## Li2BeGeSe4 (I-4, tetragonal)
DFT-r2SCAN results
volume of the unit cell: 346.3 Å³
number of atoms in the cell: 16
volume per atom: 21.65 Å³